Calculations on Rb$_{2}$AuAs (Cmcm) with r2SCAN+rVV10 yield an average electron effective mass of 0.36 m₀. Calculations on Ba$_{2}$ZrO$_{4}$(001) on top of CaSnF$_{6}$(11-20) with r2SCAN+rVV10 yield an interface separation energy of 0.58 J/m², a minimum atom–atom distance between film and substrate of 2.16 Å and an interface dipole of -0.95 eV. Calculations on chlorine incorporated on the fluorine sublattice in cotunnite-type CaF$_{2}$ (Wyckoff site 4c, atomic coordinates 0.48, 0.25, 0.84) with r2SCAN with HSE06 band edges (remark: further charges may be stable) yield an emission FWHM at room temperature for electron capture in charge state +1 of 0.81 eV. Calculations on BaCu$_{2}$F$_{8}$ (C2) with HSE06 yield a calculated energy band gap of 3.42 eV. With r2SCAN+rVV10, we obtain for YInSe3 (P3m1) a mean vibrational wavenumber of the Y sublattice of 145 1/cm, a mean vibrational wavenumber of the In sublattice of 123 1/cm and a mean vibrational wavenumber of the Se sublattice of 139 1/cm. As measured, CdS0.8Te0.2 (alloy, wurtzite, P63mc) has an optical gap of 2.0 eV (film, direct allowed transition, optical transmission). Calculations on Cd$_{5}$TeS$_{4}$ (I-4) with HSE06 yield a calculated energy band gap of 1.91 eV. With perturbation theory (r2SCAN), we obtain for RbGaP$_{2}$ (P2$_{1}$) (temperature: 900, bands: hse06, carriers: holes, doping: 19) an electronic contribution to the dielectric constant as entered in AMSET of 6.3. With HSE06, we obtain for MgTiF$_{6}$ (Fm-3m) a clamped-ion dielectric permittivity ε(∞) of 2.06, an index of refraction (n) of 1.43, a linear birefringence of 0.000, a normal-incidence reflectivity from ε$_{∞}$ of 0.032 and an electronic polarizability of 7.06 Å³ per formula unit. With r2SCAN+D3(BJ)-ATM, we obtain for LaAgF$_{4}$ (P4/mmm) a total (electronic + ionic) dielectric constant of 9.3. Calculations on YCoGe (P63/mmc) with PBEsol+DMFT yield a maximum long-time d-shell magnetic moment in the paramagnetic phase of 0.313 μ_B, a largest instantaneous d-shell magnetic moment of 1.472 μ_B and a mass enhancement factor of 1.395. With r2SCAN, we obtain for LaZr$_{3}$F$_{15}$ (R3m) an energy above hull (E$_{hull}$) of 23 meV/atom, a cohesive energy (E$_{coh}$) of 5.92 eV/atom and a ρ of 4.20 g cm⁻³. With HSE06 + SOC, we obtain for p-type carriers in Na$_{2}$AuSb (Cmcm) an absolute Seebeck coefficient S(T = 600 K) at doping level N = 1e+18 cm⁻³ of 542 μV/K, an absolute Seebeck coefficient S(T = 600 K) at doping level N = 1e+19 cm⁻³ of 415 μV/K, an absolute Seebeck coefficient S(T = 600 K) at doping level N = 1e+20 cm⁻³ of 230 μV/K and an absolute Seebeck coefficient S(T = 600 K) at doping level N = 1e+21 cm⁻³ of 93 μV/K.